First-principles data

## HfHgS2 [P3m1]
r2SCAN+rVV10 results
electron effective mass m*: 0.46 m₀

## F6GaLu [Fm-3m]
DFT (r2SCAN) results
electron effective mass m*: 0.57 m₀

## orthorhombic caesium lead chloride [Pnma]
r2SCAN+rVV10 results
electron effective mass m*: 0.46 m₀

## C20H14Te2 [C2/c]
r2SCAN+rVV10 results
electron effective mass m*: 6.40 m₀

## Br6CdCrIn [P312]
DFT-LDA results
electron effective mass m*: 0.90 m₀

## AuC8CuN6 [Cm]
DFT-LDA results
remark: doubtful
electron effective mass m*: 8.62 m₀

## BrC2ILa2N4 [Pm]
DFT-LDA results
remark: doubtful
electron effective mass m*: 1.76 m₀

## Cd(NO3)2·4H2O [Fdd2]
r2SCAN+rVV10 results
electron effective mass m*: 20.00 m₀

## C18H18N4O8S2Zn [P-1]
r2SCAN+rVV10 results
electron effective mass m*: 23.00 m₀

## CaBi2O6 [P-31m], +1% biaxial strain in the (10-10) plane
DFT (PBEsol) results
electron effective mass m*: 0.33 m₀

## Cl3InNa [R3]
r2SCAN+rVV10 results
electron effective mass m*: 2.00 m₀

## C4H12I5N [C2/c]
r2SCAN+rVV10 results
electron effective mass m*: 0.36 m₀

## BiGa(SeO3)3 [P212121]
DFT (r2SCAN) results
electron effective mass m*: 3.30 m₀

## C13H13NO5 [Pc]
r2SCAN+rVV10 results
electron effective mass m*: 8.60 m₀

## MgCl2 (anhydrous magnesium chloride), ultrathin sheet, strained +0.5% along both in-plane axes
DFT-LDA results
electron effective mass m*: 0.38 m₀

## N5Si3Y [P212121]
DFT (r2SCAN) results
electron effective mass m*: 3.00 m₀